Simulation summary

PET-OMat-S (machine-learned potential) predicts that LiK2AgO2 (space group I4/mmm) has a shear modulus (Hill average) of 13.11 GPa, a Young's modulus (Hill average) of 34.60 GPa, an elastic constant C11 of 46.67 GPa, an elastic constant C12 of 7.83 GPa, an elastic constant C13 of 12.19 GPa and an elastic constant C33 of 183.0 GPa.
SevenNet-l3i5 (machine-learned potential) gives Sc2Se2O6ClF (space group Pm, #6) a shear modulus (Hill average) of 18.31 GPa, a Young's modulus (Hill average) of 47.31 GPa, a highest zone-centre vibration of the computed cell of 842.2 cm⁻¹, a Poisson's ratio (Hill average) of 0.292, a longitudinal speed of sound in a polycrystal of 4.434 km/s and a transverse speed of sound in a polycrystal of 2.402 km/s.
SevenNet-0 (machine-learned potential) predicts that Mn3Co2IrSi6 (space group C2/m, #12) has a shear modulus (Hill average) of 43.76 GPa, a Young's modulus (Hill average) of 121.8 GPa, a Poisson's ratio (Hill average) of 0.392, a longitudinal speed of sound in a polycrystal of 5.630 km/s, a transverse speed of sound in a polycrystal of 2.374 km/s and an elastic Debye temperature of 354.4 K.
PBEsol predicts that CsInS2 (space group R-3m, #166) has a shear modulus (Hill average) of 22.06 GPa, a Young's modulus (Hill average) of 57.15 GPa, an elastic constant C11 of 73.29 GPa, an elastic constant C12 of 34.91 GPa and an elastic constant C13 of 28.21 GPa.